DFT results

r2SCAN+rVV10 gives Zr2HfSe2S4 [P-3m1, No. 164] a unit cell volume (9 atoms) of 212.6 Å³ and a volume per atom of 23.62 Å³.

PET-MAD-S 1.6 (machine-learned potential) predicts that Ge2Sb2Te5 [Cm] has a unit cell volume (18 atoms) of 573.7 Å³ and a volume per atom of 31.87 Å³.

DFT (PBEsol) gives ordered K0.25Na0.75HS [P1, No. 1] a conventional cell volume (12 atoms) of 282.5 Å³ and a volume per atom of 23.54 Å³.

DFT (r2SCAN) gives Ga2Ba3Ge2 [Immm, No. 71] a unit-cell volume (14 atoms) of 436.5 Å³ and a volume per atom of 31.18 Å³.

rev-vdW-DF2 gives ScInN2 [Amm2] a unit cell volume of 294.3 Å³ and a number of formula units Z of 6.

r2SCAN+U predicts that Mn(SO4)F [P-1] has a volume of the conventional unit cell of 171.4 Å³ and a number of atoms in the cell of 14.

DFT (r2SCAN) predicts that Ag3CuRb2Fr2Te4 [Cm, No. 8] has a conventional cell volume of 862.5 Å³, a number of atoms in the cell of 24 and a volume per atom of 35.94 Å³.

r2SCAN+SOC gives ordered LaZnAl0.5Ga0.5 [Cm, No. 8] a volume of the unit cell (12 atoms) of 272.7 Å³ and a volume per atom of 22.72 Å³.

r2SCAN+rVV10 gives Ag2InTaS4 [I-42m] a conventional cell volume of 387.0 Å³ and a number of formula units Z of 2.

DFT (PBEsol) gives CuCoK8P4 [P2/m, No. 10] a volume of the conventional unit cell of 452.8 Å³ and a number of formula units Z of 1.

hybrid DFT (HSE06) predicts that TaBiSrBaO6 [P21, No. 4] has a volume of the conventional unit cell (20 atoms) of 307.2 Å³.

r2SCAN+rVV10 gives Sn4In3Pd [I4/mmm, No. 139] a cell volume V (Z = 2) of 384.8 Å³.